Simulation summary

| Crystal | Space group | System | Functional | Remark | Result |
|---|---|---|---|---|---|
| HfSiO4 | I41/amd | Ta on Si's site, in the growth that favours it most | r2SCAN with HSE06 band edges | further charges may be stable | formation energy with Fermi level at valence band top (charge +1) -2.02 eV; formation energy with Fermi level at valence band top (charge 0) 3.17 eV; formation energy with Fermi level at valence band top (charge -1) 9.46 eV; formation energy with Fermi level at valence band top (charge -2) 15.66 eV; formation energy with Fermi level at valence band top (charge -3) 22.41 eV |
| CsTmZnTe3 | Cmcm | Pr on Tm's site, in the growth that favours it most | r2SCAN+rVV10 with HSE06 band edges | - | formation energy with Fermi level at valence band top (charge 0) 0.02 eV |
| monoclinic LaTaO4 | P21/c | Mg on La's site, in the growth that favours it most | r2SCAN with HSE06 band edges | further charges may be stable | formation energy with Fermi level at valence band top (charge +1) 1.50 eV; formation energy with Fermi level at valence band top (charge -1) 3.52 eV |
| orthorhombic YF3 | Pnma | interstitial Cu, in the growth that favours it most | r2SCAN with HSE06 band edges | further charges may be stable | formation energy with Fermi level at valence band top (charge +3) -7.70 eV; formation energy with Fermi level at valence band top (charge +2) -6.17 eV; formation energy with Fermi level at valence band top (charge +1) -1.85 eV; formation energy with Fermi level at valence band top (charge 0) 5.97 eV; formation energy with Fermi level at valence band top (charge -1) 13.37 eV |
| Pb2(SO4)F2 | C2/c | N on O's site, site 8f at 0.09 0.36 0.29, in the growth that favours it most | r2SCAN with HSE06 band edges | - | formation energy with Fermi level at valence band top (charge +1) 2.94 eV; formation energy with Fermi level at valence band top (charge 0) 3.61 eV; formation energy with Fermi level at valence band top (charge -1) 4.93 eV |
| N6 Sc5 Y1 | C2/m | vacancy on the Y sublattice, under the most favorable growth conditions for the defect | r2SCAN with HSE06 band edges | - | formation energy with Fermi level at valence band top (charge +3) 5.36 eV; formation energy with Fermi level at valence band top (charge +2) 5.93 eV; formation energy with Fermi level at valence band top (charge +1) 6.75 eV; formation energy with Fermi level at valence band top (charge -3) 6.76 eV |
| Al1 As2 K3 | P-1 | vacancy on the K sublattice, most favourable growth environment for this defect, position 2i, (x, y, z) = (0.22, 0.58, 0.26) | r2SCAN+rVV10 with HSE06 band edges | further charges may be stable | formation energy with Fermi level at valence band top (charge 0) 0.39 eV; formation energy with Fermi level at valence band top (charge -1) 0.77 eV |
| KNa2BO3 | Pmmn | Ba on K's site, in the growth that favours it most | r2SCAN with HSE06 band edges | - | formation energy with Fermi level at valence band top (charge +1) -2.39 eV; formation energy with Fermi level at valence band top (charge 0) 2.11 eV |
| Au1 I4 Na1 O12 | P1 | F-for-O substitution, 1a site (0.85, 0.34, 0.55), in equilibrium with the host's decomposition products | r2SCAN with HSE06 band edges | - | formation energy with Fermi level at valence band top (charge +1) -1.49 eV; formation energy with Fermi level at valence band top (charge 0) 1.11 eV; formation energy with Fermi level at valence band top (charge -1) 3.98 eV |
| Be2 Ge1 P4 Si1 | I-4 | O-for-P substitution, under the most favorable growth conditions for the defect | r2SCAN with HSE06 band edges | - | formation energy with Fermi level at valence band top (charge +1) 2.62 eV; formation energy with Fermi level at valence band top (charge 0) 3.20 eV; formation energy with Fermi level at valence band top (charge -1) 4.35 eV; formation energy with Fermi level at valence band top (charge -2) 6.92 eV |
| K3Al2As3 | P21/m | Al vacancy, in the growth that favours it most | r2SCAN+rVV10 with HSE06 band edges | further charges may be stable | formation energy with Fermi level at valence band top (charge +1) 1.26 eV; formation energy with Fermi level at valence band top (charge -1) 2.50 eV; formation energy with Fermi level at valence band top (charge -2) 3.56 eV; formation energy with Fermi level at valence band top (charge -3) 5.10 eV |
| roterbärite (BiCuPdSe3) | - | Ho-for-Bi substitution, under the most favorable growth conditions for the defect | r2SCAN with HSE06 band edges | - | formation energy with Fermi level at valence band top (charge 0) 1.16 eV |
| cinnabar-type mercury(II) selenide | - | Br-for-Se substitution, under the most favorable growth conditions for the defect | r2SCAN+rVV10 with HSE06 band edges | further charges may be stable | formation energy with Fermi level at valence band top (charge +1) -0.43 eV; formation energy with Fermi level at valence band top (charge 0) 0.98 eV |
| Ge1 K4 Se4 | P-43n | Se interstitial, under the most favorable growth conditions for the defect | r2SCAN+rVV10 with HSE06 band edges | - | formation energy with Fermi level at valence band top (charge +2) -0.05 eV; formation energy with Fermi level at valence band top (charge +1) 0.39 eV; formation energy with Fermi level at valence band top (charge 0) 1.09 eV; formation energy with Fermi level at valence band top (charge -1) 4.16 eV; formation energy with Fermi level at valence band top (charge -2) 7.00 eV |
| δ-uranic oxide | - | Ce-for-U substitution, equilibrated with the crystal's decomposition phases | r2SCAN with HSE06 band edges | The perfect crystal gains by a distortion that a defect or a carrier set off in another calculation, so it is probably unstable at 0 K, and these numbers are for the undistorted form | formation energy with Fermi level at valence band top (charge -2) 5.17 eV |
| Cu2 In2 S5 Zn1 | Cm | vacancy on the Cu sublattice, 2a site (0.2, 0, 0.2), most favorable growth conditions for the defect | r2SCAN with HSE06 band edges | - | formation energy with Fermi level at valence band top (charge 0) 0.54 eV; formation energy with Fermi level at valence band top (charge -1) 0.63 eV |